First-principles data

We ran DFT-HSE06 on monoclinic yttrium oxycarbonate [C2/c] and found that its computed direct gap Eg^dir is 6.16 eV.
When orthorhombic Rb2Hg3Te4 [Ibam] is calculated with DFT-HSE06, the computed direct gap Eg^dir is 1.98 eV.
When monoclinic B4O5S [C2] is calculated with DFT-PBE, the computed direct gap Eg^dir is 5.34 eV.
When trigonal Li3Bi2ScS6 [P-3m1] is calculated with DFT-r2SCAN, the computed direct gap Eg^dir is 2.03 eV.
We ran DFT-HSE06 on orthorhombic MgBe4S5 [Cmc21] and found that its computed direct gap Eg^dir is 5.03 eV.
When rhombohedral B3P [R-3m] is calculated with DFT-HSE06, the computed direct gap Eg^dir is 4.29 eV.
We ran DFT-HSE06 on monoclinic Ba2CePaO6 [C2/m] and found that its computed direct gap Eg^dir is 2.94 eV.
We ran DFT-HSE06 on NaErS2 [R-3m] (remark: 4f levels left out) and found that its computed direct gap Eg^dir is 4.12 eV.
When orthorhombic potassium pentafluoroantimonate(III) [Cmcm] is calculated with DFT-PBE, the computed direct gap Eg^dir is 4.78 eV.
When ilmenite-type lithium tantalate [R-3] is calculated with DFT-HSE06, the computed direct gap Eg^dir is 6.12 eV. Measurements on LiTaO3 (R3c) find a smallest direct gap of 4.9 eV (298 K).
When monoclinic VSbO5 [P21/m] is calculated with r2SCAN+rVV10, the computed direct gap Eg^dir is 2.80 eV.
We ran DFT-PBE on hexagonal barium fluoride [P63/mmc] and found that its computed direct gap Eg^dir is 6.04 eV. Experimentally, BaF2 (fluorite, Fm-3m) has a smallest direct gap of 11.0 eV (single crystal, Γ15-Γ1 interband transition, above exciton peak, reflection spectra).
When ZrI3 [Pmmn] is calculated with r2SCAN+rVV10, the computed direct gap Eg^dir is 0.43 eV.
When monoclinic Y4N2S3 [C2/m] is calculated with DFT-PBE, the computed direct gap Eg^dir is 1.48 eV.
We ran DFT-HSE06 on rhombohedral K4Po2Te [R-3m] and found that its computed direct gap Eg^dir is 1.49 eV.
When rhombohedral NaBiTeS [R3m] is calculated with DFT-HSE06, the computed direct gap Eg^dir is 2.09 eV.